DFT results

Sc2Ti3Si4 (P21/c), (100) surface by r2SCAN → work function 4.8 eV